Simulation summary

Compound, Symmetry, Case, Method, Result
cubic F6FeY, Fm-3m, -, r2SCAN+U, mean spins with what they induce (Fe) 5 μB
orthorhombic NiSiW, Pnma, -, DFT (r2SCAN), plasma frequency 1.99 eV; rms Fermi velocity 2.55 ×10⁵ m/s; resistivity times mean free path 34.4 ×10⁻¹⁶ Ω m²; lowest plasma frequency 1.60 eV; highest plasma frequency 2.33 eV; resistivity times mean free path along best axis 23.6 ×10⁻¹⁶ Ω m²
orthorhombic Rb3S2TaTe2, Fmm2, -, r2SCAN+rVV10, "band centre from the valence band top (filled shells, Te 5p) -1.07 eV; electrons per atom (filled shells, S 3p) 4.8; band centre from the valence band top (filled shells, S 3p) -1.97 eV"
hexagonal IrRu2, P6_3/mmc, -, DFT (PBEsol), "resistivity times mean free path, ρλ (along c) 4.886 10⁻¹⁶ Ω m²"
orthorhombic PdScY(1 0 1) slab, Pnma, terminated by YPd over Y, DFT (r2SCAN), tensile surface stress averaged over directions 1.5 N/m
tetragonal BiPd2Rh, P4/mmm, -, DFT (r2SCAN), interband ε2 (3 eV) 15; interband ε2 (5 eV) 6.8
rhombohedral AcB4Cr3O12, R32, -, r2SCAN+U, mean Bader basin volume (Cr) 7.8 Å³; mean Bader basin volume (Ac) 19.9 Å³; mean Bader basin volume (B) 1.5 Å³; mean Bader basin volume (O) 12.9 Å³
orthorhombic BCa2ClN2, Pnma, at 600 K, DFT (r2SCAN), lattice thermal conductivity 2.0 W/(m K); isotopically pure lattice thermal conductivity 2.0 W/(m K); lattice thermal conductivity in 100 nm grains 1.8 W/(m K); lattice thermal diffusivity 0.92 mm²/s; isochoric heat capacity 2.19 MJ/(m³ K); heat capacity weighted anharmonic linewidth percent of frequency 3.8
Ru0.031Sr0.969O, Fm-3m, chemically disordered alloy, hybrid DFT (HSE06), calculated band gap 3.32 eV
HfV2, I4122, -, DFT (r2SCAN), nearest neighbours (V–V) 2.52 Å; nearest neighbours (Hf–V) 2.92 Å
1T-TaSe2, P-3m1, "(0001) surface, ending in Se over Ta", r2SCAN+rVV10, cleavage energy 25.5 meV/Å²; tensile surface stress averaged over directions -0.1 N/m
trigonal Bi2MnO14Se2Te(0001) slab, P-31c, -, "HSE06, as a correction to r2SCAN+rVV10", surface ionisation energy by HSE06 10.18 eV; surface electron affinity by HSE06 at the most stable face 7.23 eV